DFT results

Task: estimate the DFT-r2SCAN result for GdZrO4 (P-1).
Answer: crystal density 6.94 g/cm³, energy relative to competing phases 84 meV/atom and cohesive energy of the solid 6.88 eV per atom

Task: estimate the DFT-r2SCAN result for GdAlO2 (R-3m).
Answer: crystal density 5.60 g/cm³, energy relative to competing phases 295 meV/atom, cohesive energy of the solid 6.13 eV per atom and D(EF) 0.09 per eV per atom

Task: estimate the r2SCAN+rVV10 result for glassy 90La2O3·10Nb2O5 (remark: a learned potential made the glass).
Answer: mass per unit volume 6.120 g/cm³, Young's modulus of elasticity 81.6 GPa, average cation coordination number 6.47, mean bond length ⟨d⟩ 2.420 Å and formation energy -3.60 eV per atom

Task: estimate the DFT-r2SCAN result for Ca6Al7O16F (I-42d).
Answer: crystal density 2.74 g/cm³
When Ca6Al7O16F (I-43d) is measured, the density is 2732 kg/m³, or 2.732 g/cm³ (X-ray density).

Q: What does DFT-r2SCAN give for Co2Ga3 (P-3m1)?
A: The crystal density is 8.06 g/cm³, the energy relative to competing phases is 33 meV/atom, the cohesive energy of the solid is 3.76 eV per atom and the D(EF) is 0.62 per eV per atom.

Task: estimate the DFT-r2SCAN result for HfTi2Nb4Mo (R3m).
Answer: crystal density 8.63 g/cm³, energy relative to competing phases 40 meV/atom, cohesive energy of the solid 5.88 eV per atom and D(EF) 1.28 per eV per atom

Q: What does DFT-r2SCAN give for Ce3Pd4H12 (Im-3m)?
A: The crystal density is 6.78 g/cm³, the energy relative to competing phases is 33 meV/atom, the cohesive energy of the solid is 3.44 eV per atom and the D(EF) is 0.25 per eV per atom.

Task: estimate the DFT-r2SCAN result for La2BeO4 (Pnma).
Answer: crystal density 5.55 g/cm³, energy relative to competing phases 127 meV/atom and cohesive energy of the solid 6.64 eV per atom

Q: What does r2SCAN+rVV10 give for AgMg2InSe4 (I-42m)?
A: The crystal density is 4.55 g/cm³, the energy relative to competing phases is 17 meV/atom and the cohesive energy of the solid is 3.50 eV per atom.

Task: estimate the DFT-r2SCAN result for Al8CO4N4 (P1).
Answer: crystal density 3.04 g/cm³, energy relative to competing phases 10 meV/atom and cohesive energy of the solid 6.03 eV per atom

Q: What does DFT-r2SCAN give for TiVMn2 (P4/mmm)?
A: The crystal density is 6.45 g/cm³.

Task: estimate the r2SCAN+rVV10 result for BaAu2GeSe4 (I222).
Answer: crystal density 6.92 g/cm³, energy relative to competing phases 9 meV/atom and cohesive energy of the solid 3.84 eV per atom